DFT results

formula & space group & functional & result \\
\hline
trigonal BiGe2SbTe5 & P3m1 & rev-vdW-DF2 & volume of the conventional unit cell 275.9 Å³; number of formula units Z 1 \\
rhombohedral BaHfP2 & R-3m & OFR2 & volume of the conventional unit cell (hexagonal axes, Z = 3) 286.2 Å³ \\
SrCaMgSbP & Cmc21 & r2SCAN+rVV10 & volume of the conventional unit cell (Z = 4) 566.4 Å³ \\
tetragonal Al5Pd & I4/mcm & r²SCAN & volume of the conventional unit cell 402.7 Å³; number of atoms in the cell 24 \\
tetragonal As4CdSi2Zn & I-4 & vdW-DF3-opt2 & volume of the conventional unit cell 369.8 Å³; number of formula units Z 2 \\
cubic double perovskite MgO6Sr2Te & - & PBE & volume of the conventional unit cell (40 atoms) 514.7 Å³ \\
body-centered cubic Mo & - & OFR2 & volume of the conventional unit cell 30.94 Å³; number of atoms in the cell 2 \\
YInHf2O7 & C2 & AM05 & volume of the conventional unit cell (22 atoms) 343.3 Å³; volume per atom 15.61 Å³ \\
InHf3N5 & C2/m & r²SCAN & volume of the conventional unit cell 482.8 Å³; number of atoms in the cell 36 \\
triclinic Nb2O7Si & P-1 & r2SCAN+rVV10 & volume of the conventional unit cell (40 atoms) 506.8 Å³ \\
Cd2Hg5Se7 & R3m & PBEsol & volume of the conventional unit cell (hexagonal axes, 42 atoms) 1209 Å³ \\
monoclinic Ge3PbTe4 & Pm & HSE06 & volume of the conventional unit cell 241.3 Å³; number of formula units Z 1; volume per atom 30.16 Å³ \\
hexagonal Co3Sc2Si & P63/mmc & r2SCAN+rVV10 & volume of the conventional unit cell (Z = 2) 164.5 Å³ \\
rhombohedral Mg3O6W & R-3 & HSE06 & volume of the conventional unit cell (hexagonal axes, 60 atoms) 652.8 Å³; volume per atom 10.88 Å³ \\
rhombohedral Br3Y & R-3 & MACE-MPA-0+D3(BJ) (machine-learned potential) & volume of the conventional unit cell (hexagonal axes) 828.3 Å³; number of formula units Z 6 \\
ZrTiSi2N4O2 & P1 & PBE & volume of the conventional unit cell (10 atoms) 147.2 Å³; volume per atom 14.72 Å³ \\
ZrRuPdGa & I-4m2 & r²SCAN & volume of the conventional unit cell (Z = 2) 126.6 Å³ \\
hexagonal BiLiO2 & P-6m2 & LDA & volume of the conventional unit cell (4 atoms) 62.07 Å³ \\
Sc2MgN & P63/mmc & PBEsol & volume of the conventional unit cell 139.5 Å³; number of atoms in the cell 8; volume per atom 17.44 Å³ \\
SnO2 & Fddd & PBE+D3 & volume of the conventional unit cell 1118 Å³; number of atoms in the cell 48; volume per atom 23.29 Å³ \\
monoclinic InPSi2 & P21 & r2SCAN+rVV10 & volume of the conventional unit cell (16 atoms) 358.7 Å³ \\
orthorhombic Al2B2Mn5 & Cmce & r²SCAN & volume of the conventional unit cell (36 atoms) 410.8 Å³ \\
tetragonal CuO & P42/mmc & PBE+D4 & volume of the conventional unit cell 44.33 Å³; number of atoms in the cell 4; volume per atom 11.08 Å³ \\
NaCl-type PSn & - & LDA & volume of the conventional unit cell 163.8 Å³; number of formula units Z 4 \\